Simulation summary

crystal; symmetry; theory; remark; net magnetic moment [μB per atom]
Cr3Pt4Cu; P4/mmm, no. 123; PBEsol+SOC; "not the ground state; doubtful"; 0.18
VRh5Al4; P4/mmm; r²SCAN; -; 0.00